formula	space group	system	functional	remark	result
amorphous Si40Al31Hf29 oxynitride with 26% N	-	-	r2SCAN+rVV10	a learned potential made the glass	harmonic heat capacity (100 K) 0.154 J/(g K); harmonic heat capacity (150 K) 0.246 J/(g K); harmonic heat capacity (200 K) 0.324 J/(g K); harmonic heat capacity (250 K) 0.388 J/(g K); harmonic heat capacity (300 K) 0.440 J/(g K); harmonic heat capacity (400 K) 0.514 J/(g K)
Ir2PtNiAl4	P4mm	neutral Ni-on-Ir antisite (8-fold site), 32-atom cell	DFT-r2SCAN	-	density of states within about 0.4 eV of the Fermi level 0.298 states/eV per atom
AuCuLu2	Fm-3m	-	DFT-HSE06	-	volume 21 Å³/atom
CaSr5O6	C2/m	T/K = 300	DFT-r2SCAN	-	frequency below which heat is carried in 100 nm grains (50%) 82 cm-1; frequency below which heat is carried in 100 nm grains (90%) 171 cm-1